Calculated properties

[SevenNet-l3i5 (machine-learned potential)] Sn₄SiGe₃ in No. 160: volume of the unit cell (hexagonal axes) = 690.4 Å³, number of formula units Z = 3
[PET-MAD-S 1.6 (machine-learned potential)] W2RhAg in P4/mmm: volume of the unit cell (Z = 1) = 61.24 Å³
[GAM] Pd₂In₂Sn in No. 164: volume of the unit cell (5 atoms) = 109.0 Å³, volume per atom = 21.80 Å³
[PW91] YCd₃ in No. 225: volume of the unit cell = 371.6 Å³, number of formula units Z = 4, volume per atom = 23.22 Å³
[r2SCAN] ordered Ta₂.₅Nb₀.₅Ru in No. 139: volume of the unit cell = 268.7 Å³, number of atoms in the cell = 16
[rev-vdW-DF2] NiClBr in R3m: volume of the unit cell (hexagonal axes, Z = 3) = 192.1 Å³
[r2SCAN+U] PuTa₃O₁₀ in No. 70: volume of the unit cell = 1524 Å³, number of atoms in the cell = 112, volume per atom = 13.61 Å³
[r2SCAN] ordered Cd₀.₅Zn₀.₅O in No. 8: volume of the unit cell (16 atoms) = 202.2 Å³
[SOGGA] NdMg2La in Fm-3m (remark: not the ground state): volume of the unit cell (16 atoms) = 466.4 Å³
[r2SCAN] TiNb₁₅Co₁₆Ge₁₂Si₄ in No. 217: volume of the unit cell = 1443 Å³, number of atoms in the cell = 96
[PBEsol] PtPdSi₂ in No. 225: volume of the unit cell = 223.1 Å³, number of formula units Z = 4, volume per atom = 13.94 Å³
[r2SCAN+rVV10] NbCoCuIn in No. 216: volume of the unit cell (16 atoms) = 232.0 Å³
[r2SCAN] Li₂SrTl in No. 225: volume of the unit cell = 392.2 Å³, number of atoms in the cell = 16, volume per atom = 24.51 Å³
[r2SCAN] Ba₂Au₂SnAs in No. 187: volume of the unit cell (6 atoms) = 179.5 Å³
[r2SCAN] In₄Ga₂As₃P₃ in No. 1: volume of the unit cell = 300.8 Å³, number of formula units Z = 1, volume per atom = 25.06 Å³
[SevenNet-0+D3(BJ) (machine-learned potential)] Ga₅AlN₆ in No. 156: volume of the unit cell (12 atoms) = 135.9 Å³
[r2SCAN+rVV10] SiSeS in No. 14: volume of the unit cell = 299.9 Å³, number of formula units Z = 4
[optB88-vdW] CrCu₂ in No. 139 (remark: not the ground state; doubtful): volume of the unit cell = 70.32 Å³, number of atoms in the cell = 6
[r2SCAN+rVV10] CsRbTeSe3 in C2/m: volume of the unit cell = 976.3 Å³, number of atoms in the cell = 24
[MACE-MPA-0 (machine-learned potential)] CdSn in No. 221: volume of the unit cell = 52.18 Å³, number of atoms in the cell = 2
[r2SCAN+D3(BJ)] In2SiGeO7 in P21: volume of the unit cell (Z = 2) = 269.8 Å³
[EAM (force field)] TaMoPt₂ in No. 25: volume of the unit cell = 65.07 Å³, number of atoms in the cell = 4
[r2SCAN] Y₄Rh₇Sb₆ in No. 229: volume of the unit cell = 669.1 Å³, number of atoms in the cell = 34
[PBEsol] PbO in Pm-3m: volume of the unit cell = 31.42 Å³, number of formula units Z = 1